Simulation summary

r²SCAN predicts that ruthenium monosilicide (space group Cmcm, orthorhombic) has a net magnetic moment of 0.00 μB per formula unit.
r²SCAN predicts that Ni$_2$LaAsN (space group Cmcm, orthorhombic) has a net magnetic moment of 0.00 μB per formula unit.
HSE06 predicts that rhombohedral AlCoF6 (space group R-3) (remark: another spin order may be lower) has a net magnetic moment of 4.0 μB per formula unit.
r2SCAN+rVV10 gives Cu$_2$CaO$_2$ (space group I4$_1$/amd, tetragonal) a net magnetic moment of 0.00 μB per formula unit.
PW91 gives MnNiO2 (space group I41/amd) (remark: another spin order may be lower) a net magnetic moment of 6.21 μB per formula unit.
r2SCAN+rVV10 predicts that indium sulphide (space group R$\bar{3}$c, rhombohedral) has a net magnetic moment of 0.00 μB per formula unit.
r²SCAN gives BaBiO2I (space group Cmcm) a net magnetic moment of 0.00 μB per formula unit.
r²SCAN gives V$_2$TiHfO$_8$ (space group P2, monoclinic) (remark: another spin order may be lower) a net magnetic moment of 2.00 μB per formula unit.
r²SCAN gives Sn$_2$Sc$_3$Y$_2$ (space group C2/m, monoclinic) a net magnetic moment of 0.00 μB per formula unit.
r²SCAN predicts that GaNi$_8$ (space group I4/mmm, tetragonal) has a net magnetic moment of 4.27 μB per formula unit.
r2SCAN+U+rVV10 predicts that Fe$_2$NaI$_8$ (space group C2/m, monoclinic) has a net magnetic moment of 0.00 μB per formula unit.
PBE+U gives grattarolaite (Fe$_3$PO$_7$) (space group R3m, rhombohedral) a net magnetic moment of 0.00 μB per formula unit.
PBEsol+SOC gives TlMoOCl$_4$ (space group C2, monoclinic) (remark: another spin order may be lower) a net magnetic moment of 1.00 μB per formula unit.
r2SCAN+rVV10 predicts that NbTlS$_2$ (space group P$\bar{6}$m2, hexagonal) has a net magnetic moment of 0.00 μB per formula unit.
HSE06+D3 gives TaTlSe$_3$ (space group Pnma, orthorhombic) a net magnetic moment of 0.00 μB per formula unit.
r²SCAN predicts that Al$_3$TiHf$_3$ (space group P6mm, hexagonal) has a net magnetic moment of 0.00 μB per formula unit.
r2SCAN+D4 gives SiH$_4$NI (space group C2/m, monoclinic) a net magnetic moment of 0.00 μB per formula unit.
r²SCAN predicts that SnTi$_3$O$_8$ (space group Cmmm, orthorhombic) has a net magnetic moment of 0.00 μB per formula unit.
r²SCAN gives Sc2Sb (space group P4/nmm) (remark: the magnetic order is undecided) a net magnetic moment of 0.41 μB per formula unit.
r2SCAN+rVV10 gives AlBe$_2$AsSe$_2$ (space group Imm2, orthorhombic) a net magnetic moment of 0.00 μB per formula unit.
vdW-DF-cx predicts that alpha-manganese sulphate (remark: in its own antiferromagnetic order) has a net magnetic moment of 0.00 μB per formula unit.
r2SCAN+rVV10 gives VFeS$_2$Se$_2$ (space group P$\bar{6}$m2, hexagonal) (remark: another spin order may be lower) a net magnetic moment of 2.62 μB per formula unit.
HSE06+D3 gives Ge2P2Se6 (space group Pc) a net magnetic moment of 0.00 μB per formula unit.
r²SCAN gives ThZn$_2$Rb$_2$SeS$_4$ (space group C2/c, monoclinic) a net magnetic moment of 0.00 μB per formula unit.
PBEsol gives PtCo$_2$Fe (space group C2/m, monoclinic) (remark: another spin order may be lower) a net magnetic moment of 6.55 μB per formula unit.
HSE06 gives Sn$_2$Ga$_{23}$As$_{11}$P$_{12}$ (space group P3m1, trigonal) a net magnetic moment of 0.00 μB per formula unit.
r2SCAN+rVV10 predicts that InZnAgSe$_3$ (space group I$\bar{4}$2d, tetragonal) has a net magnetic moment of 0.00 μB per formula unit.
r²SCAN predicts that Sr$_4$As$_4$O$_5$Se$_5$ (space group C2, monoclinic) has a net magnetic moment of 0.00 μB per formula unit.
r²SCAN gives Ti$_2$Ga$_3$Y$_3$O$_{12}$ (space group Ia$\bar{3}$d, cubic) (remark: the magnetic order is undecided) a net magnetic moment of 0.50 μB per formula unit.
r²SCAN predicts that Co3Ir (space group P3m1) (remark: another spin order may be lower) has a net magnetic moment of 5.99 μB per formula unit.
PBE predicts that CrO$_3$H$_3$ (space group P31m, trigonal) has a net magnetic moment of 3.00 μB per formula unit.
LAK gives BaKP (space group P6$_3$/mmc, hexagonal) a net magnetic moment of 0.00 μB per formula unit.